CdZn₂S₃ (I4̄m2, #119) by DFT-PBE => conventional cell volume 263.7 Å³, number of atoms in the cell 12, volume per atom 21.97 Å³
CsRbCaH₄ (Cmcm, #63) by DFT (r2SCAN) => unit-cell volume (28 atoms) 625.1 Å³
CsNa₂BO₃ (Pmmn, #59) by SevenNet-l3i5+D3(BJ) (machine-learned potential) => unit cell volume 201.8 Å³, number of atoms in the cell 14
wurtzite cadmium selenide (P6₃mc, #186) by PBEsol+D3 => unit cell volume 108.4 Å³, number of formula units Z 2
Ta₄FeGe (P4/mcc, #124) by DFT (r2SCAN) => unit cell volume 196.0 Å³, number of formula units Z 2, volume per atom 16.33 Å³
KO4H4F (Pbca) by DFT (r2SCAN) => conventional cell volume (80 atoms) 802.4 Å³, volume per atom 10.03 Å³
Ga3NAs2 (Imm2) by DFT-PBE => volume of the conventional unit cell (Z = 2) 233.7 Å³
Cd₄TaNbO₉ (P3c1, #158) by DFT (r2SCAN) => conventional cell volume 393.6 Å³, number of atoms in the cell 30
Ac2CuSnO6 (C2/m) by DFT (r2SCAN) => volume of the conventional unit cell (Z = 2) 274.4 Å³, volume per atom 13.72 Å³
discandium carbide (P3̄m1, #164) by DFT (r2SCAN) => unit cell volume (Z = 1) 54.15 Å³
Cm₃PS₂ (Immm, #71) by DFT (r2SCAN) => unit-cell volume 275.8 Å³, number of atoms in the cell 12, volume per atom 22.98 Å³
Ti₄AlC₂O (P6̄m2, #187) by DFT-PBEsol => unit cell volume (Z = 1) 93.06 Å³, volume per atom 11.63 Å³
BaCaSi₄ (P2/m, #10) by DFT-PBEsol => unit cell volume 137.9 Å³, number of atoms in the cell 6, volume per atom 22.99 Å³
CdMgZn₂S₄ (P4̄2m, #111) by DFT-PBE => unit-cell volume (8 atoms) 178.2 Å³
Ti₂CrCoPt₂Al₂ (F222, #22) by DFT-PBEsol => unit cell volume 871.2 Å³, number of atoms in the cell 64
KPt₂In (I4̄2d, #122) by r2SCAN+rVV10 => cell volume (16 atoms) 351.5 Å³